First-principles data

Gd2 N5 Nb3 (P6$_3$/mmc)
functional: r²SCAN
total magnetic moment per formula unit: 14.01 μB

Al1 Rh1 U1 (P$\bar{6}$2m)
functional: PBEsol+SOC
remark: other calculations of this phase find no net moment
total magnetic moment: 1.42 μB per formula unit

Li2BaNb4O8 (P21/m)
functional: r2SCAN+rVV10
total magnetic moment per formula unit: 0.00 μB

rhenium tetrafluoride (ReF$_4$) (I4/mmm)
functional: optB86b-vdW
magnetic moment per formula unit: 0.00 μB